Simulation summary

Task: estimate the r²SCAN result for Ca5Ag4Mg5F24 (space group P21/c).
Answer: conventional cell volume (76 atoms) 948.5 Å³

Task: estimate the RPBE result for rhombohedral Ni3S2.
Answer: volume of the conventional unit cell (hexagonal axes, 15 atoms) 208.7 Å³ and volume per atom 13.91 Å³

Q: What does r²SCAN+rVV10 give for rock-salt InSb (space group Fm-3m)?
A: The cell volume V is 221.8 Å³, the number of formula units Z is 4 and the volume per atom is 27.73 Å³.

Task: estimate the r²SCAN result for La2Ir4GaSb3 (space group P-4m2).
Answer: unit cell volume (Z = 1) 209.9 Å³

Task: estimate the GGA-PBEsol result for Al5N2As3 (space group Imm2).
Answer: volume of the conventional unit cell 335.4 Å³ and number of formula units Z 2

Task: estimate the r²SCAN result for NaAg2AlF6 (space group Fm-3m).
Answer: unit cell volume (40 atoms) 490.1 Å³

Task: estimate the LDA result for Ta3In (space group P4/mmm).
Answer: unit-cell volume 71.75 Å³ and number of atoms in the cell 4

Q: What does GGA-PBE give for MgAl2 (space group P-3m1)?
A: The unit cell volume is 55.42 Å³, the number of atoms in the cell is 3 and the volume per atom is 18.47 Å³.

Q: What does r²SCAN+rVV10 give for HfZrSe4 (space group C2/m)?
A: The unit cell volume is 305.1 Å³ and the number of atoms in the cell is 12.

Q: What does r²SCAN give for HfNi2As2 (space group P-3m1)?
A: The unit-cell volume is 79.08 Å³ and the number of formula units Z is 1.

Task: estimate the SevenNet-l3i5 (machine-learned potential) result for Hf2ZrNbO8 (space group Pmm2).
Answer: volume of the unit cell (Z = 1) 137.1 Å³ and volume per atom 11.42 Å³

Task: estimate the r²SCAN result for Zr2SnTiO8 (space group I-42m).
Answer: volume of the unit cell 264.5 Å³ and number of atoms in the cell 24

Q: What does r²SCAN give for Nb2NiIr (space group P4/mmm)?
A: The unit cell volume (Z = 1) is 59.84 Å³.

Task: estimate the GGA-PBEsol result for B2Al2N3P (space group Pm).
Answer: cell volume 77.88 Å³ and number of formula units Z 1

Q: What does GGA-PBEsol give for Si3GeO8 (space group P-4)?
A: The unit cell volume (12 atoms) is 182.4 Å³.

Task: estimate the HSE result for AgCd2AlS4 (space group I-42m).
Answer: cell volume 374.6 Å³, number of formula units Z 2 and volume per atom 23.41 Å³

Task: estimate the LDA result for LaNbS4 (space group I41/a).
Answer: unit cell volume 560.3 Å³ and number of atoms in the cell 24

Q: What does r²SCAN+rVV10 give for geikielite (MgTiO3) (space group R-3)?
A: The conventional cell volume (hexagonal axes) is 304.8 Å³, the number of atoms in the cell is 30 and the volume per atom is 10.16 Å³.

Task: estimate the r²SCAN result for Hf3ZrN4 (space group Pm-3m).
Answer: unit-cell volume 92.99 Å³ and number of formula units Z 1

Q: What does r²SCAN+U give for HfV2MoO6 (space group R3)?
A: The cell volume V (hexagonal axes) is 342.0 Å³ and the number of atoms in the cell is 30.

Q: What does GGA-PBE give for Lu2FeGa3 (space group P63/mmc)?
A: The cell volume V is 445.2 Å³, the number of formula units Z is 4 and the volume per atom is 18.55 Å³.

Task: estimate the GGA-PBEsol result for Sr3NiO (space group Pm-3m).
Answer: cell volume V (5 atoms) 124.9 Å³ and volume per atom 24.97 Å³

Q: What does r²SCAN+D3(BJ) give for Nb3Te5Se (space group Cm)?
A: The conventional cell volume is 471.9 Å³ and the number of formula units Z is 2.

Task: estimate the r²SCAN+D4 result for BiPo3Te2 (space group P-3m1).
Answer: unit-cell volume (12 atoms) 419.8 Å³ and volume per atom 34.98 Å³

Q: What does GGA-PBEsol give for TaNiSi4 (space group R-3m)?
A: The cell volume (hexagonal axes) is 263.4 Å³ and the number of formula units Z is 3.

Task: estimate the LDA result for SrGeV2O8 (space group C2/m).
Answer: cell volume (Z = 2) 319.1 Å³ and volume per atom 13.30 Å³

Task: estimate the GGA-PBEsol result for CoBe2Si (space group I4/mmm).
Answer: unit-cell volume 148.3 Å³ and number of atoms in the cell 16

Q: What does SevenNet-0 (machine-learned potential) give for wolframite NiWO4?
A: The unit cell volume is 134.6 Å³ and the number of atoms in the cell is 12.

Q: What does r²SCAN give for CuV2O6 (space group Cmmm)?
A: The unit cell volume is 407.5 Å³ and the number of formula units Z is 2.

Task: estimate the r²SCAN result for PrThPd6 (space group P4/mmm).
Answer: cell volume V (8 atoms) 146.8 Å³ and volume per atom 18.35 Å³

Q: What does SG4 give for Ta2CuRuNi2Ga2 (space group C222)?
A: The conventional cell volume is 217.6 Å³ and the number of formula units Z is 2.

Q: What does r²SCAN give for Zr4C2As (space group Cmcm)?
A: The cell volume V is 455.6 Å³, the number of atoms in the cell is 28 and the volume per atom is 16.27 Å³.